Simulation summary

Pt2S3Se (C2/m) was studied in SevenNet-0+D3(BJ) (machine-learned potential) (remark: doubtful: it relaxed to a cell whose proportions differ from the given one's by over 8%), where its unit cell volume equals 446.5 Å³ and its number of formula units Z equals 4.

Hg2BiCl (R3m) was studied in DFT (PBE), where its cell volume (hexagonal axes, 12 atoms) equals 459.2 Å³.

Within PBE+D3(BJ), Sb2Te3 (Pnma) is found to have a unit cell volume (20 atoms) of 632.9 Å³.

Within DFT (r2SCAN), Ca3In2Ge3 (Cmcm) is found to have a volume of the conventional unit cell (32 atoms) of 792.6 Å³.

Ti2AlC MAX phase (P63/mmc) was studied in BLYP, where its unit cell volume equals 115.7 Å³ and its number of formula units Z equals 2.

Within r²SCAN+rVV10, Na4PbSi2Te6 (C2) is found to have a volume of the conventional unit cell of 794.3 Å³, a number of atoms in the cell of 26 and a volume per atom of 30.55 Å³.

BaAuSi (P213) was studied in DFT (r2SCAN), where its unit cell volume (Z = 4) equals 317.8 Å³.

Pd2GeSi (Pmn21) was studied in PET-OMat-S (machine-learned potential), where its unit cell volume equals 126.7 Å³ and its number of atoms in the cell equals 8.